DFT results

La3Pd5 (P-62m) | r²SCAN | closest Pd–Pd contact distance 2.84 Å | nearest-neighbour La–Pd distance 3.00 Å
Na3Pu2VSe6 (C2/m) | r²SCAN | nearest-neighbour V–Se distance 2.70 Å | nearest-neighbour Pu–Se distance 2.87 Å | nearest-neighbour Na–Se distance 2.97 Å